| Crystal | Space group | Case | Functional | Remark | Result |
|---|---|---|---|---|---|
| cubic Mn3Co | #221 | - | MEAM (force field) | - | lowest zone-center optical phonon frequency (negative if imaginary) 148.8 cm-1 |
| tetragonal Sc3MnIn2 | #123 | - | r2SCAN | doubtful | lowest zone-center optical phonon frequency (negative if imaginary) 77.59 cm-1 |
| orthorhombic TiSiO4 | #65 | - | N12 | - | lowest zone-center optical phonon frequency (negative if imaginary) 51.58 cm-1 |
| tetragonal TiZn2Al | #123 | - | HISS+SOC | - | lowest zone-center optical phonon frequency (negative if imaginary) 150.9 cm-1 |
| hexagonal ordered Na0.5Li0.5O | #194 | - | r2SCAN | - | lowest zone-center optical phonon frequency (negative if imaginary) 102.3 cm-1; mean high-frequency relative permittivity 2.526; mean long-wavelength refractive index 1.589 |
| tetragonal ordered Hg0.6Zn0.4Te | #119 | - | r2SCAN | doubtful: two programs disagree under PBEsol | lowest zone-center optical phonon frequency (negative if imaginary) 16.56 cm-1 |
| tetragonal MgScTi | #107 | - | PBEsol | - | lowest zone-center optical phonon frequency (negative if imaginary) 191.5 cm-1; phonon-limited basal-plane resistivity at 300 K 29.53 μΩ cm; ρph(300 K) along c 54.60 μΩ cm; electron-phonon mass enhancement parameter λ 0.256; conduction-electron mean free path at 300 K 8.805 nm |
| tetragonal Li2GeN2 | #139 | - | PBEsol | - | lowest zone-center optical phonon frequency (negative if imaginary) 167.1 cm-1; mean high-frequency relative permittivity 4.350; κl,avg (300 K) 9.887 W/(m K); κL perpendicular to c at 300 K 8.948 W/(m K); lattice thermal conductivity in the c direction at 300 K 11.77 W/(m K); average κL at 300 K (isotopically pure) 10.28 W/(m K) |
| hexagonal TiAs2 | #181 | - | PBEsol | - | lowest zone-center optical phonon frequency (negative if imaginary) 94.99 cm-1 |
| rhombohedral TiCl3 | #148 | P = 3 GPa | rVV10 | - | lowest zone-center optical phonon frequency (negative if imaginary) -191.2 cm-1 |
| orthorhombic SrMn2NAs | #63 | - | PBEsol | - | lowest zone-center optical phonon frequency (negative if imaginary) 127.2 cm-1 |
| rhombohedral NiSiO3 | #148 | uniaxial [0001] strain of -2.25%, laterally clamped | MACE-MPA-0 (machine-learned potential) | - | lowest zone-center optical phonon frequency (negative if imaginary) 175.8 cm-1 |
| monoclinic LiNaBi2Te4 | #10 | - | PBEsol | - | lowest zone-center optical phonon frequency (negative if imaginary) 31.86 cm-1 |
| tetragonal Sr2MgZnBi4 | #119 | - | PBEsol | - | lowest zone-center optical phonon frequency (negative if imaginary) 27.82 cm-1 |
| open-framework Si (Si24) | - | uniaxially strained by -1.6% along [010] | BEEF-vdW | - | lowest zone-center optical phonon frequency (negative if imaginary) 54.32 cm-1 |
| Mg3Au2Cu | Cmmm | - | r2SCAN | - | lowest zone-center optical phonon frequency (negative if imaginary) 34.79 cm-1 |
| Be2HgZnS4 | Cm | - | SevenNet-l3i5 (machine-learned potential) | - | lowest zone-center optical phonon frequency (negative if imaginary) 43.16 cm-1 |
| rhombohedral Ca2RhPt3 | #166 | - | HISS | - | lowest zone-center optical phonon frequency (negative if imaginary) 78.31 cm-1 |
| tetragonal ZrCu3S4 | #121 | - | PET-MAD-S 1.6 (machine-learned potential) | - | lowest zone-center optical phonon frequency (negative if imaginary) 66.21 cm-1 |
| tetragonal KGaPbS4 | #82 | - | SevenNet-l3i5 (machine-learned potential) | - | lowest zone-center optical phonon frequency (negative if imaginary) 66.16 cm-1 |
| monoclinic Te3SeO8 | #5 | P = 4 GPa | r2SCAN | - | lowest zone-center optical phonon frequency (negative if imaginary) 61.86 cm-1 |
| GeSe2 | Pa-3 | on the lattice of PbSe2 | MACE-MPA-0 (machine-learned potential) | - | lowest zone-center optical phonon frequency (negative if imaginary) -128.3 cm-1 |
| tetragonal LaCoSb2 | #129 | - | r2SCAN | - | lowest zone-center optical phonon frequency (negative if imaginary) 57.92 cm-1 |
| K2NaAuO | P4/mmm | - | PBEsol | - | lowest zone-center optical phonon frequency (negative if imaginary) 23.98 cm-1 |
| cubic Rb3TeF | #221 | under biaxial strain of +3% in the (001) plane, other dimensions fixed | PBEsol | - | lowest zone-center optical phonon frequency (negative if imaginary) 40.46 cm-1 |
| trigonal Mo4S3SeTe4 | #156 | - | rVV10 | - | lowest zone-center optical phonon frequency (negative if imaginary) 15.20 cm-1 |
| tetragonal K3AuI2 | #139 | - | r2SCAN+D3(BJ) | - | lowest zone-center optical phonon frequency (negative if imaginary) 20.04 cm-1; mean high-frequency relative permittivity 3.107; mean long-wavelength refractive index 1.763; double refraction (ne − no) -0.011 |
| trigonal CdGa2GeO6 | #164 | - | rVV10 | - | lowest zone-center optical phonon frequency (negative if imaginary) 45.47 cm-1 |
| cubic AgCoZnGa | #216 | - | PBEsol | - | lowest zone-center optical phonon frequency (negative if imaginary) 130.0 cm-1 |
| tetragonal AuFe2Zn | #123 | - | HSE06 | - | lowest zone-center optical phonon frequency (negative if imaginary) 107.0 cm-1 |
| trigonal KMgPCl6 | #149 | (10-10) in-plane biaxial strain of +3.6% | r2SCAN | - | lowest zone-center optical phonon frequency (negative if imaginary) 44.81 cm-1; mean high-frequency relative permittivity 2.970; mean long-wavelength refractive index 1.724 |
| C20H20F6O4PS12 | P-1 | - | rVV10 | - | lowest zone-center optical phonon frequency (negative if imaginary) 36.01 cm-1 |